Simulation summary

crystal	symmetry	functional	result
La2IrGa3	Fmmm	r²SCAN	Bader partial charge averaged over La sites 1.52 e; Bader partial charge averaged over Ir sites -1.55 e; Bader partial charge averaged over Ga sites -0.50 e
Hf<sub>2</sub>Rh<sub>3</sub>Ga	P-3m1, #164	r²SCAN	Bader partial charge averaged over Hf sites 1.72 e; Bader partial charge averaged over Rh sites -1.23 e; Bader partial charge averaged over Ga sites 0.25 e
Y<sub>2</sub>H<sub>2</sub>S	P-3m1, #164	r²SCAN	Bader partial charge averaged over Y sites 1.70 e; Bader partial charge averaged over H sites -0.91 e; Bader partial charge averaged over S sites -1.56 e
Tl<sub>3</sub>CaCd<sub>2</sub>F<sub>9</sub>	P-3m1, #164	r²SCAN	Bader partial charge averaged over Tl sites 0.88 e; Bader partial charge averaged over Ca sites 1.66 e; Bader partial charge averaged over Cd sites 1.49 e; Bader partial charge averaged over F sites -0.81 e
Y<sub>2</sub>BiPuO<sub>8</sub>	Cmmm, #65	r2SCAN+U	Bader partial charge averaged over Y sites 2.28 e; Bader partial charge averaged over Bi sites 2.63 e; Bader partial charge averaged over Pu sites 2.64 e; Bader partial charge averaged over O sites -1.23 e
Mn2GaCrO6	P1	r2SCAN+U	Bader partial charge averaged over Mn sites 1.83 e; Bader partial charge averaged over Ga sites 1.99 e; Bader partial charge averaged over Cr sites 1.88 e; Bader partial charge averaged over O sites -1.26 e
Mn<sub>2</sub>PuO<sub>6</sub>	Pnnm, #58	r2SCAN+U	Bader partial charge averaged over Mn sites 1.85 e; Bader partial charge averaged over Pu sites 2.64 e; Bader partial charge averaged over O sites -1.06 e
Mn<sub>2</sub>PtGe	P4/mmm, #123	r²SCAN	Bader partial charge averaged over Mn sites 0.78 e; Bader partial charge averaged over Pt sites -1.27 e; Bader partial charge averaged over Ge sites -0.29 e
NiCuP	F-43m, #216	r²SCAN	Bader partial charge averaged over Ni sites 0.22 e; Bader partial charge averaged over Cu sites 0.33 e; Bader partial charge averaged over P sites -0.55 e
Nb5VSb2	P-4m2	r²SCAN	Bader partial charge averaged over Nb sites 0.36 e; Bader partial charge averaged over V sites 0.52 e; Bader partial charge averaged over Sb sites -1.16 e
VFeCoSi	F-43m, #216	r²SCAN	Bader partial charge averaged over V sites 1.07 e; Bader partial charge averaged over Fe sites -0.47 e; Bader partial charge averaged over Co sites -0.43 e; Bader partial charge averaged over Si sites -0.17 e
CuZnP	P3m1, #156	r²SCAN	Bader partial charge averaged over Cu sites 0.21 e; Bader partial charge averaged over Zn sites 0.64 e; Bader partial charge averaged over P sites -0.85 e
K2LiAgF6	Fm-3m	r²SCAN	Bader partial charge averaged over K sites 0.90 e; Bader partial charge averaged over Li sites 0.92 e; Bader partial charge averaged over Ag sites 1.56 e; Bader partial charge averaged over F sites -0.71 e
Y2Au3InAl4	P-4m2	r²SCAN	Bader partial charge averaged over Y sites 1.73 e; Bader partial charge averaged over Au sites -2.89 e; Bader partial charge averaged over In sites -0.69 e; Bader partial charge averaged over Al sites 1.48 e
RbCaBi	P4/nmm, #129	r2SCAN+rVV10	Bader partial charge averaged over Rb sites 0.73 e; Bader partial charge averaged over Ca sites 1.35 e; Bader partial charge averaged over Bi sites -2.07 e
SrPd<sub>3</sub>Bi<sub>3</sub>	P6<sub>3</sub>/m, #176	r2SCAN+rVV10	Bader partial charge averaged over Sr sites 1.40 e; Bader partial charge averaged over Pd sites -0.65 e; Bader partial charge averaged over Bi sites 0.18 e